We ran r2SCAN on HfPt2Ag [No. 123] and found that its plasma frequency is 5.09 eV, its square root of the mean-square Fermi velocity is 8.19 ×10⁵ m/s, its interconnect figure of merit ρλ is 15.8 ×10⁻¹⁶ Ω m², its minimum plasma energy ħω_p is 3.76 eV, its largest intraband plasma frequency is 5.64 eV and its figure of merit ρλ along the optimal transport axis is 12.8 ×10⁻¹⁶ Ω m². When HfZrGa [No. 69] is calculated with r2SCAN, the plasma frequency is 3.89 eV, the square root of the mean-square Fermi velocity is 3.74 ×10⁵ m/s, the interconnect figure of merit ρλ is 13.3 ×10⁻¹⁶ Ω m², the minimum plasma energy ħω_p is 3.02 eV, the largest intraband plasma frequency is 4.94 eV and the figure of merit ρλ along the optimal transport axis is 9.16 ×10⁻¹⁶ Ω m². When BaPdInGe2 [No. 107] is calculated with r2SCAN, the plasma frequency is 4.24 eV, the square root of the mean-square Fermi velocity is 7.05 ×10⁵ m/s, the interconnect figure of merit ρλ is 20.2 ×10⁻¹⁶ Ω m², the minimum plasma energy ħω_p is 4.17 eV, the largest intraband plasma frequency is 4.40 eV and the figure of merit ρλ along the optimal transport axis is 18.7 ×10⁻¹⁶ Ω m². We ran r2SCAN on Y3ScGa12 [P4/mmm] and found that its plasma frequency is 6.45 eV, its square root of the mean-square Fermi velocity is 8.28 ×10⁵ m/s, its interconnect figure of merit ρλ is 10.7 ×10⁻¹⁶ Ω m², its minimum plasma energy ħω_p is 6.38 eV, its largest intraband plasma frequency is 6.48 eV and its figure of merit ρλ along the optimal transport axis is 10.6 ×10⁻¹⁶ Ω m².